Calculations on the lithium zinc indium antimonide Li2Zn2InSb (R3m, rhombohedral) with LDA yield a unit cell volume (hexagonal axes) of 344.4 Å³ and a number of atoms in the cell of 18. Calculations on ordered Sr0.5Ca0.5Se2 (C2/m, monoclinic) with r²SCAN yield a unit-cell volume of 341.2 Å³ and a number of atoms in the cell of 12. With SevenNet-l3i5 (machine-learned potential), we obtain for MnZnOTe (P3m1) a conventional cell volume (Z = 1) of 84.30 Å³. With r²SCAN, we obtain for the Hf-Ni-Bi compound Hf2Ni3Bi3 (Imm2, orthorhombic) a cell volume (16 atoms) of 345.3 Å³.